Calculated properties

With HSE06, we obtain for CsRbSb2Se4 (C2) a calculated smallest direct gap of 2.20 eV, a calculated band gap with SOC of 2.10 eV and a calculated direct band gap with SOC of 2.12 eV. With HSE06 with spin-orbit coupling, we obtain for Ba5 Na4 Pb2 Sb4 (P-3m1) a HSE06+SOC band gap of 0.23 eV and a topological bandgap Eg,topo (HSE06) of 0.23 eV. With PBEsol+DMFT, we obtain for Co5 Fe1 Li2 (I4/mmm) (-2.4% uniaxial strain along [100], other dimensions held) a max. long-lived d moment (PM state) of 1.935 μ_B and a highest instantaneous on-site magnetic moment of the d electrons of 2.408 μ_B. With r²SCAN, we obtain for K3DySi2O7 (P63/mcm) an elastic tensor component C11 of 166 GPa, an elastic tensor component C12 of 66.9 GPa, an elastic tensor component C13 of 58.2 GPa, an elastic tensor component C33 of 176 GPa and an elastic tensor component C44 of 48.9 GPa. Calculations on BaP3 (C2/m) with HSE06 + SOC yield an undoped electrical conductivity over relaxation time along the best-conducting direction at 600 K of 0.00021 ×10¹⁸ per Ω m s, an undoped electrical conductivity over relaxation time along the best-conducting direction at 900 K of 0.016 ×10¹⁸ per Ω m s, a second-largest principal value of intrinsic σ/τ at 600 K of 9.3e-05 ×10¹⁸ per Ω m s, a second-largest principal value of intrinsic σ/τ at 900 K of 0.0076 ×10¹⁸ per Ω m s, an intrinsic conductivity per relaxation time σ/τ at 600 K along the least conductive axis of 4.9e-05 ×10¹⁸ per Ω m s and an intrinsic conductivity per relaxation time σ/τ at 900 K along the least conductive axis of 0.0041 ×10¹⁸ per Ω m s. With r²SCAN, we obtain for Al2 Ir2 La1(100) surface (P4/nmm) (8.5 Å film) a surface formation energy of 1.63 J m⁻². With r²SCAN+rVV10, we obtain for Bi2 K3 Sc1 Se6 (C2/m) a calculated direct band gap with SOC of 1.57 eV. With r²SCAN+rVV10, we obtain for O2 Si1 (Cmc2_1) a mass density of 2.08 g/cm^3, an energy relative to competing phases of 30 meV per atom and a cohesive energy per atom of 6.53 eV/atom. In the lab, O2 Si1 (amorphous, fused quartz glass) shows a density of 2.2 g/cm³ (293 K). In the lab, O2 Si1 (quartz, P3121) shows a cohesive energy of 434 kcal/mol. With r²SCAN+rVV10, we obtain for Ho1 Rb1 Se2(0001) surface (R-3m) (terminated by half a plane of Rb, with Se beneath, from the bulk band edges) (remark: The ionisation energy lies outside the usual range, so it may be wrong; 4f levels left out) a surface ionization energy of 1.70 eV. With HSE06, we obtain for C1 Ge4 Sn1 (I-4m2) (-0.75% biaxial strain in the (001) plane) (remark: doubtful: the average over energy may be far from the value at the Fermi level itself, and can even change the other way) a DOS within ~0.2 eV of EF of 0.089 states/eV per atom. Calculations on F6 Ir1 Ru1 (R-3) with r²SCAN yield a mean on-site interatomic force constant (IFC) for Ru of 506 N/m, a mean on-site interatomic force constant (IFC) for Ir of 603 N/m and a mean on-site interatomic force constant (IFC) for F of 168 N/m. Calculations on Au4 Ba3 Bi2 (C2/m) with r²SCAN+rVV10 yield a Ba 5d contribution to N(EF) in states per eV per Ba atom of 0.26, an Au 5d contribution to N(EF) in states per eV per Au atom of 0.098, a Bi 6s contribution to N(EF) in states per eV per Bi atom of 0.013 and a Bi 6p contribution to N(EF) in states per eV per Bi atom of 0.59.